DFT results

BaNiSn (C2/m, monoclinic) by r2SCAN (remark: metallic, and in good metals electrons carry most of the heat) -> B/G ratio 1.53, longitudinal elastic wave velocity (v$_{l}$) 3.03 km/s, transverse acoustic velocity 1.79 km/s, average elastic wave velocity v$_{m}$ 1.99 km/s, Θ$_{D}$ 195 K, minimum lattice thermal conductivity κ$_{min}$ 0.40 W/(m·K)
Hg$_{3}$(SO$_{4}$)$_{2}$(OH)$_{2}$·H$_{2}$O (C2/c, monoclinic) by r²SCAN+rVV10 -> B/G ratio 2.89, longitudinal elastic wave velocity (v$_{l}$) 3.42 km/s, transverse acoustic velocity 1.67 km/s, average elastic wave velocity v$_{m}$ 1.87 km/s, Θ$_{D}$ 250 K, minimum lattice thermal conductivity κ$_{min}$ 0.75 W/(m·K)
NbON (P1) by r2SCAN -> B/G ratio 2.08, longitudinal elastic wave velocity (v$_{l}$) 8.08 km/s, transverse acoustic velocity 4.38 km/s, average elastic wave velocity v$_{m}$ 4.88 km/s, Θ$_{D}$ 659 K, minimum lattice thermal conductivity κ$_{min}$ 1.9 W/(m·K)
MgN$_{5}$O$_{2}$P$_{3}$Sr (P2$_{1}$/c, monoclinic) by r2SCAN -> B/G ratio 1.68, longitudinal elastic wave velocity (v$_{l}$) 7.41 km/s, transverse acoustic velocity 4.27 km/s, average elastic wave velocity v$_{m}$ 4.74 km/s, Θ$_{D}$ 620 K, minimum lattice thermal conductivity κ$_{min}$ 1.7 W/(m·K)